Computed values

Crystal  Space group  System  Method  Result
Ca3Pd5Zn2  P4/mbm  -  r2SCAN  electric field gradient (EFG) Vzz at zinc nuclei -5.49 ×10²¹ V/m²; quadrupole asymmetry parameter for zinc 0.07; unsigned quadrupole coupling constant (QCC) of Zn 16.2 MHz; Zn NQR frequency ν_NQR (highest line) 4.85 MHz
Sr2Zn3Sn  Fmmm, #69  -  r2SCAN  formation energy from the elements -0.41 eV atom⁻¹
SrCu2P2  P4/nmm  -  r2SCAN  mean atoms-in-molecules (AIM) basin volume for Sr 16.8 Å^3; mean atoms-in-molecules (AIM) basin volume for Cu 13.1 Å^3; mean atoms-in-molecules (AIM) basin volume for P 20.4 Å^3
Bi6TeO12  R-3, #148  hole self-trapping  r2SCAN+rVV10  polaron self-trapping energy 0.26 eV; energy level above the valence band maximum 0.89 eV; lattice distortion energy 0.63 eV
In3Se2S2  C2/m, #12  (010) facet, 9.6 Å film  TASK  density of electronic states g(E) within roughly 0.2 eV on either side of the Fermi level 0.101 states/eV per atom
Mn3GeC  I4/mcm, #140  neutral C vacancy, C-rich  r2SCAN  unrelaxed defect formation energy 0.92 eV; change in total magnetization 4.5 μ_B
Cs4NaCd3F12  Im-3m, #229  -  r2SCAN  electric field gradient (EFG) Vzz at cesium nuclei -1.54 ×10²¹ V/m²; quadrupole asymmetry parameter for cesium 0.00; unsigned quadrupole coupling constant (QCC) of Cs 0.127 MHz; Cs NQR frequency ν_NQR (highest line) 0.027 MHz; electric field gradient (EFG) Vzz at sodium nuclei 0.00 ×10²¹ V/m²; electric field gradient (EFG) Vzz at cadmium nuclei -4.89 ×10²¹ V/m²
Ca5Rh2Zn5  C2/m, #12  -  r2SCAN  formation energy from the elements -0.34 eV atom⁻¹
ScTe4  P4/mcc, #124  -  r2SCAN+rVV10  electric field gradient (EFG) Vzz at scandium nuclei 0.14 ×10²¹ V/m²; quadrupole asymmetry parameter for scandium 0.00; unsigned quadrupole coupling constant (QCC) of Sc 0.736 MHz; Sc NQR frequency ν_NQR (highest line) 0.158 MHz; electric field gradient (EFG) Vzz at tellurium nuclei -50.7 ×10²¹ V/m²; quadrupole asymmetry parameter for tellurium 1
Tl2PbIn2Br6  C2/m, #12  -  r2SCAN+rVV10  calculated energy gap 2.09 eV
SrTi(BO3)2  R-3, #148  -  r2SCAN  formation energy relative to the convex hull 8 meV atom⁻¹; E_coh 6.64 eV atom⁻¹; mass density 3.73 g cm⁻³
LiScS2  R-3m, #166  -  r2SCAN  a-axis lattice thermal conductivity at 300 K (r2SCAN, phonon BTE) 6.82 W/(m·K); κph(300 K) parallel to b from the Peierls–Boltzmann equation at the r²SCAN level 6.82 W/(m·K); κL,c(300 K) from DFT (r2SCAN) + phonon BTE 2.42 W/(m·K); phonon mean-free-path at a normalised accumulated thermal conductivity of 0.5 at 300 K (Peierls–Boltzmann equation, r²SCAN) 14.4 nm; κL (avg., isotopically pure, 300 K, r2SCAN-BTE) 5.38 W/(m·K); relative weight of four-phonon processes in the scattering of heat-conducting phonons at 300 K (r2SCAN Boltzmann transport) 18.2 %
BaSrMgAsP  Cmc2_1, #36  -  r2SCAN+rVV10 and r2SCAN  averaged LO-phonon energy ELO 28 meV
EuVNiAs2  I-4m2, #119  -  PBEsol  density of electronic states g(E) within roughly 0.2 eV on either side of the Fermi level 0.777 states/eV per atom; near-EF spin polarization 73.65 %; modulus of rigidity (Hill average) 38.24 GPa; Hill Young's modulus EH 99.02 GPa; C11 147.6 GPa; C12 62.30 GPa
Cs2SrPbCl6  Fm-3m, #225  -  r2SCAN+rVV10  dNN(Sr–Cl) 2.81 Å; dNN(Pb–Cl) 2.82 Å; dNN(Cs–Cl) 3.98 Å
Sr5Zn4In  P4/mmm, #123  -  r2SCAN  unscreened free-electron (Drude) plasma energy 4.68 eV; minimum Drude plasma frequency over polarization directions 4.16 eV; lowest plasmon energy 9.48 eV; plasmonic FOM (−Re ε/Im ε) at 633 nm 0.60; solar-weighted absorptance of an optically thick sample 32 %; luminous transmittance T_lum for a 10 nm thin film 37 %